First-principles data

When BGeMnO₅ (Pnnm) is calculated with PET-OMat, harmonic, at constant volume, on a structure that the potential relaxed and DFT didn't, the harmonic heat capacity at 298 K by a learned potential is 131.2 J/(mol K). When BaCu₂Ti₄ (Cmmm) is calculated with PET-OMat, harmonic, at constant volume, on a structure that the potential relaxed and DFT didn't, the harmonic heat capacity at 298 K by a learned potential is 164.5 J/(mol K). We ran PET-MAD, harmonic, at constant volume, on a structure that the potential relaxed and DFT didn't on GePt₄ (I4/mmm) and found that its harmonic heat capacity at 298 K by a learned potential is 120.0 J/(mol K). We ran PET-MAD, harmonic, at constant volume, on a structure that the potential relaxed and DFT didn't on AgAu₂Ga (Pmc2₁) and found that its harmonic heat capacity at 298 K by a learned potential is 97.6 J/(mol K). When As₅Ba₂La₂Nb (Pmc2₁) is calculated with PET-MAD, harmonic, at constant volume, on a structure that the potential relaxed and DFT didn't, the harmonic heat capacity at 298 K by a learned potential is 241 J/(mol K). When CoNi₂Sb₄Ti (P3̄m1) is calculated with PET-OMat, harmonic, at constant volume, on a structure that the potential relaxed and DFT didn't, the harmonic heat capacity at 298 K by a learned potential is 189.6 J/(mol K). When Ca₄P₂Se (I4̄2d) is calculated with PET-MAD, harmonic, at constant volume, on a structure that the potential relaxed and DFT didn't, the harmonic heat capacity at 298 K by a learned potential is 163.1 J/(mol K). When CaO₄Y₂ (Pnma) is calculated with a learned potential, harmonic, at constant volume, without any electrons' part, on a structure that the potential relaxed and DFT didn't, the harmonic heat capacity at 298 K by a learned potential is 142.8 J/(mol K). When CoHf₂P₄Sr (R3m) is calculated with PET-OMat, harmonic, at constant volume, on a structure that the potential relaxed and DFT didn't, the harmonic heat capacity at 298 K by a learned potential is 180.0 J/(mol K). We ran a learned potential, harmonic, at constant volume, without any electrons' part, on a structure that the potential relaxed and DFT didn't on BeS₃Zn₂ (Cmc2₁) (element: Be) and found that its harmonic heat capacity at 298 K by a learned potential is 125.4 J/(mol K). We ran a learned potential, harmonic, at constant volume, without any electrons' part, on a structure that the potential relaxed and DFT didn't on Ge₃TeZr₅ (C2/c) and found that its harmonic heat capacity at 298 K by a learned potential is 210.6 J/(mol K). We ran a learned potential, harmonic, at constant volume, without any electrons' part, on a structure that the potential relaxed and DFT didn't on SSc₃Se₃ (Cm) and found that its harmonic heat capacity at 298 K by a learned potential is 161.7 J/(mol K).